r²SCAN gives orthorhombic La2Cu5Zn (Cmcm, No. 63) an interband ε2 (3 eV) of 11 and an interband ε2 (5 eV) of 5.3.
r²SCAN predicts that orthorhombic Sc5HfRh6 (Cmmm, No. 65) has an interband ε2 (0.5 eV) of 54, an interband ε2 (0.75 eV) of 34, an interband ε2 (1 eV) of 29, an interband ε2 (1.25 eV) of 22, an interband ε2 (1.5 eV) of 16 and an interband ε2 (2 eV) of 10.
r²SCAN gives orthorhombic SrAl3 (Pmmn, No. 59) an interband ε2 (3 eV) of 17 and an interband ε2 (5 eV) of 3.3.
r²SCAN gives orthorhombic TiFePd4 (Cmmm, No. 65) an interband ε2 (0.5 eV) of 56, an interband ε2 (0.75 eV) of 43, an interband ε2 (1 eV) of 29, an interband ε2 (1.25 eV) of 27, an interband ε2 (1.5 eV) of 31 and an interband ε2 (2 eV) of 27.
r²SCAN predicts that monoclinic Li4Yb3Ge2N6 (C2/m, No. 12) has an interband ε2 (3 eV) of 1.5 and an interband ε2 (5 eV) of 5.9.
r²SCAN predicts that orthorhombic Sc3Zr2Al (Cmmm, No. 65) has an interband ε2 (0.5 eV) of 66, an interband ε2 (0.75 eV) of 49, an interband ε2 (1 eV) of 45, an interband ε2 (1.25 eV) of 39, an interband ε2 (1.5 eV) of 32 and an interband ε2 (2 eV) of 19.
r²SCAN gives monoclinic Rh6Pt (C2/m, No. 12) an interband ε2 (0.5 eV) of 109, an interband ε2 (0.75 eV) of 69, an interband ε2 (1 eV) of 59, an interband ε2 (1.25 eV) of 51, an interband ε2 (1.5 eV) of 44 and an interband ε2 (2 eV) of 28.
r²SCAN gives cubic YIr4In (F-43m, No. 216) an interband ε2 (3 eV) of 13 and an interband ε2 (5 eV) of 9.2.
r²SCAN gives hexagonal La3IrPt2Zn3 (P-62m, No. 189) an interband ε2 (0.5 eV) of 90, an interband ε2 (0.75 eV) of 54, an interband ε2 (1 eV) of 43, an interband ε2 (1.25 eV) of 33, an interband ε2 (1.5 eV) of 23 and an interband ε2 (2 eV) of 11.
r²SCAN predicts that η-W4Ni2C has an interband ε2 (0.5 eV) of 55, an interband ε2 (0.75 eV) of 46, an interband ε2 (1 eV) of 41, an interband ε2 (1.25 eV) of 34, an interband ε2 (1.5 eV) of 32 and an interband ε2 (2 eV) of 28.
r²SCAN predicts that tetragonal NiPdAu2 (P4/mmm, No. 123) has an interband ε2 (0.5 eV) of 148, an interband ε2 (0.75 eV) of 82, an interband ε2 (1 eV) of 49, an interband ε2 (1.25 eV) of 35, an interband ε2 (1.5 eV) of 26 and an interband ε2 (2 eV) of 17.
r²SCAN predicts that tetragonal Ti2RuGa2 (P4/mbm, No. 127) has an interband ε2 (3 eV) of 17 and an interband ε2 (5 eV) of 5.6.
r²SCAN gives orthorhombic Nb6GaSn (Amm2, No. 38) an interband ε2 (0.5 eV) of 60, an interband ε2 (0.75 eV) of 67, an interband ε2 (1 eV) of 56, an interband ε2 (1.25 eV) of 38, an interband ε2 (1.5 eV) of 37 and an interband ε2 (2 eV) of 25.
r²SCAN gives Ba3Au3Zn8 (Immm) an interband ε2 (3 eV) of 9.9 and an interband ε2 (5 eV) of 5.0.
r²SCAN gives monoclinic Rh6PtGa (C2/m, No. 12) an interband ε2 (3 eV) of 15 and an interband ε2 (5 eV) of 5.3.
r²SCAN gives Au2ZnSn (P21/m) an interband ε2 (3 eV) of 8.3 and an interband ε2 (5 eV) of 4.2.